Simulation summary

crystal  space group  theory  result
HfGe2(010) grown on Cu3Al(001)  -  r2SCAN+rVV10  work of separation 2.73 J/m²; shortest distance across 2.49 Å; contact potential -1.04 eV
BiGeF7  P21  r²SCAN  powder d 0.26 pm/V; largest d with pump and harmonic polarised alike 0.39 pm/V; Miller ratio 0.071 pm/V